hexagonal In4Mg5 (P6_3/mcm, no. 193) by r2SCAN -> optical reflectivity R at 450 nm 86 %, optical reflectivity R at 550 nm 87 %, optical reflectivity R at 633 nm 87 %, optical reflectivity R at 650 nm 88 %
VIr2Zn (P4/mmm) by r2SCAN -> optical reflectivity R at 450 nm 55 %, optical reflectivity R at 550 nm 57 %, optical reflectivity R at 633 nm 62 %, optical reflectivity R at 650 nm 63 %
hexagonal GaFe3Ge2 (P6/mmm, no. 191) by r2SCAN -> optical reflectivity R at 450 nm 49 %, optical reflectivity R at 550 nm 53 %, optical reflectivity R at 633 nm 53 %, optical reflectivity R at 650 nm 52 %
Ag4Zn (R-3m) by r2SCAN -> optical reflectivity R at 450 nm 84 %, optical reflectivity R at 550 nm 88 %, optical reflectivity R at 633 nm 89 %, optical reflectivity R at 650 nm 90 %
monoclinic Pt4Ni2Mo3 (C2/m, no. 12) by r2SCAN -> optical reflectivity R at 450 nm 64 %, optical reflectivity R at 550 nm 65 %, optical reflectivity R at 633 nm 64 %, optical reflectivity R at 650 nm 64 %
tetragonal Al2ZrGe (I4/mmm, no. 139) by r2SCAN -> optical reflectivity R at 450 nm 59 %, optical reflectivity R at 550 nm 58 %, optical reflectivity R at 633 nm 58 %, optical reflectivity R at 650 nm 57 %
monoclinic Zn2Eu2As3 (C2/m, no. 12) by r2SCAN -> optical reflectivity R at 450 nm 39 %, optical reflectivity R at 550 nm 35 %, optical reflectivity R at 633 nm 34 %, optical reflectivity R at 650 nm 34 %
SrPd3Pt2 (P6/mmm) by r2SCAN -> optical reflectivity R at 450 nm 59 %, optical reflectivity R at 550 nm 64 %, optical reflectivity R at 633 nm 61 %, optical reflectivity R at 650 nm 63 %
monoclinic PdIrB (P2_1/m, no. 11) by r2SCAN -> optical reflectivity R at 450 nm 45 %, optical reflectivity R at 550 nm 51 %, optical reflectivity R at 633 nm 54 %, optical reflectivity R at 650 nm 55 %
LaNi2Zn3 (P6/mmm) by r2SCAN -> optical reflectivity R at 450 nm 55 %, optical reflectivity R at 550 nm 52 %, optical reflectivity R at 633 nm 53 %, optical reflectivity R at 650 nm 55 %
tetragonal Co2Zr2Mg (P4/mbm, no. 127) by r2SCAN -> optical reflectivity R at 450 nm 51 %, optical reflectivity R at 550 nm 54 %, optical reflectivity R at 633 nm 55 %, optical reflectivity R at 650 nm 55 %
VCr2Mn (F-43m) by r2SCAN -> optical reflectivity R at 450 nm 54 %, optical reflectivity R at 550 nm 57 %, optical reflectivity R at 633 nm 54 %, optical reflectivity R at 650 nm 53 %
monoclinic Zn4Ag3Pt2 (C2/m, no. 12) by r2SCAN -> optical reflectivity R at 450 nm 48 %, optical reflectivity R at 550 nm 77 %, optical reflectivity R at 633 nm 81 %, optical reflectivity R at 650 nm 81 %
orthorhombic Al5Co2Y (Immm, no. 71) by r2SCAN -> optical reflectivity R at 450 nm 49 %, optical reflectivity R at 550 nm 51 %, optical reflectivity R at 633 nm 51 %, optical reflectivity R at 650 nm 51 %
orthorhombic Sn4InTe5 (Immm, no. 71) by r²SCAN+rVV10 -> optical reflectivity R at 450 nm 69 %, optical reflectivity R at 550 nm 71 %, optical reflectivity R at 633 nm 76 %, optical reflectivity R at 650 nm 75 %
orthorhombic In3Y7C2 (Cmmm, no. 65) by r2SCAN -> optical reflectivity R at 450 nm 52 %, optical reflectivity R at 550 nm 49 %, optical reflectivity R at 633 nm 50 %, optical reflectivity R at 650 nm 50 %
La3Ni2In7 (Cmmm) by r2SCAN -> optical reflectivity R at 450 nm 51 %, optical reflectivity R at 550 nm 53 %, optical reflectivity R at 633 nm 53 %, optical reflectivity R at 650 nm 53 %
cubic Ni5CuS8 (F-43m, no. 216) by r2SCAN -> optical reflectivity R at 450 nm 49 %, optical reflectivity R at 550 nm 49 %, optical reflectivity R at 633 nm 54 %, optical reflectivity R at 650 nm 55 %
orthorhombic ZnCu2Ti2 (Cmmm, no. 65) by r2SCAN -> optical reflectivity R at 450 nm 54 %, optical reflectivity R at 550 nm 58 %, optical reflectivity R at 633 nm 60 %, optical reflectivity R at 650 nm 60 %
tetragonal Al2ZnPd9 (P4/mmm, no. 123) by r2SCAN -> optical reflectivity R at 450 nm 61 %, optical reflectivity R at 550 nm 66 %, optical reflectivity R at 633 nm 61 %, optical reflectivity R at 650 nm 60 %
orthorhombic Al3PtLa2CaGe2 (Amm2, no. 38) by r2SCAN -> optical reflectivity R at 450 nm 53 %, optical reflectivity R at 550 nm 52 %, optical reflectivity R at 633 nm 53 %, optical reflectivity R at 650 nm 53 %
tetragonal In3IrBa (I4mm, no. 107) by r2SCAN -> optical reflectivity R at 450 nm 41 %, optical reflectivity R at 550 nm 50 %, optical reflectivity R at 633 nm 60 %, optical reflectivity R at 650 nm 62 %
orthorhombic AlZnMg (Pnma, no. 62) by r2SCAN -> optical reflectivity R at 450 nm 79 %, optical reflectivity R at 550 nm 75 %, optical reflectivity R at 633 nm 68 %, optical reflectivity R at 650 nm 68 %
Y2Pd4AlSn (P-3m1) by r2SCAN -> optical reflectivity R at 450 nm 34 %, optical reflectivity R at 550 nm 34 %, optical reflectivity R at 633 nm 67 %, optical reflectivity R at 650 nm 69 %
orthorhombic W3NbTe6Se2 (Pmm2, no. 25) by r²SCAN+rVV10 -> optical reflectivity R at 450 nm 40 %, optical reflectivity R at 550 nm 43 %, optical reflectivity R at 633 nm 42 %, optical reflectivity R at 650 nm 42 %
tetragonal ordered YIr2Ge0.5Si1.5 (P-4m2, no. 115) by r2SCAN -> optical reflectivity R at 450 nm 43 %, optical reflectivity R at 550 nm 49 %, optical reflectivity R at 633 nm 54 %, optical reflectivity R at 650 nm 54 %
tetragonal ZnRh5La2B2 (P4/mbm, no. 127) by r2SCAN -> optical reflectivity R at 450 nm 44 %, optical reflectivity R at 550 nm 46 %, optical reflectivity R at 633 nm 50 %, optical reflectivity R at 650 nm 50 %
hexagonal Sn2Pd4LaSr (P-6m2, no. 187) by r2SCAN -> optical reflectivity R at 450 nm 35 %, optical reflectivity R at 550 nm 38 %, optical reflectivity R at 633 nm 46 %, optical reflectivity R at 650 nm 50 %
orthorhombic BiLaSb (Cmce, no. 64) by r²SCAN+rVV10 -> optical reflectivity R at 450 nm 44 %, optical reflectivity R at 550 nm 42 %, optical reflectivity R at 633 nm 46 %, optical reflectivity R at 650 nm 48 %
hexagonal Zn9Pd6Ca2 (P6/mmm, no. 191) by r2SCAN -> optical reflectivity R at 450 nm 53 %, optical reflectivity R at 550 nm 63 %, optical reflectivity R at 633 nm 68 %, optical reflectivity R at 650 nm 69 %
orthorhombic Zn5ScLa6 (Cmmm, no. 65) by r2SCAN -> optical reflectivity R at 450 nm 63 %, optical reflectivity R at 550 nm 58 %, optical reflectivity R at 633 nm 62 %, optical reflectivity R at 650 nm 62 %
cubic PtPdScY (F-43m, no. 216) by r2SCAN -> optical reflectivity R at 450 nm 33 %, optical reflectivity R at 550 nm 51 %, optical reflectivity R at 633 nm 56 %, optical reflectivity R at 650 nm 57 %